Calculated properties

N4H16KMgZn6In2F21 (space group C2) by DD-r²SCANH with spin-orbit coupling → offset of the lowest direct gap above the band gap computed with DD-r²SCANH 0.21 eV